{"formula": "AuBe5-type HfNi5", "xc": "r2SCAN, Reuss's bound at 300 K", "bulk modulus in the Reuss approximation at room temperature from the r2SCAN meta-GGA [GPa]": 194.7}
{"formula": "AlCY3", "sg": "Pm-3m, cubic", "xc": "r2SCAN, Reuss's bound at 300 K", "bulk modulus in the Reuss approximation at room temperature from the r2SCAN meta-GGA [GPa]": 81.2}